Simulation summary

When TiMo2TaS8 (space group Pmm2, #25) is calculated with rVV10, the conventional cell volume is 230.3 Å³, the number of formula units Z is 1 and the volume per atom is 19.19 Å³.
When TiN (space group F-43m, #216) is calculated with LDA, the unit cell volume (Z = 4) is 92.18 Å³ and the volume per atom is 11.52 Å³.
When CsAgBr2 (space group P4/nmm, #129) is calculated with r2SCAN+rVV10, the unit cell volume is 276.9 Å³, the number of formula units Z is 2 and the volume per atom is 34.61 Å³.
When CoSi (space group Pmmn, #59) is calculated with PET-OMat-S (machine-learned potential), the unit cell volume is 44.67 Å³ and the number of formula units Z is 2.
We ran r²SCAN on SrLa2Al3O9 (space group P4/mmm, #123) and found that its unit-cell volume is 163.5 Å³ and its number of formula units Z is 1.
We ran PET-OMat-S (machine-learned potential) on TiNb2N3 (space group I4/mmm) and found that its volume of the unit cell (Z = 2) is 127.6 Å³ and its volume per atom is 10.63 Å³.
We ran HSE06 on double perovskite Ca2ScNbO6 and found that its volume of the conventional unit cell is 242.8 Å³, its number of atoms in the cell is 20 and its volume per atom is 12.14 Å³.
We ran PBEsol on tetragonal YC2 (space group I4/mmm) and found that its unit cell volume (Z = 2) is 80.76 Å³.
We ran r²SCAN on Rb3TaS2Se2 (space group Fmm2, #42) and found that its volume of the unit cell (32 atoms) is 1115 Å³.
We ran r2SCANh on BaCu2O2 (space group I41/amd, #141) and found that its volume of the conventional unit cell is 328.6 Å³ and its number of formula units Z is 4.
When HgIn4Sb4Se (space group R3m, #160) is calculated with r²SCAN, the volume of the conventional unit cell (hexagonal axes) is 1028 Å³, the number of atoms in the cell is 30 and the volume per atom is 34.27 Å³.
When PdNi2Cd3 (space group P4/mmm, #123) is calculated with r2SCAN+rVV10, the unit-cell volume is 91.01 Å³ and the number of formula units Z is 1.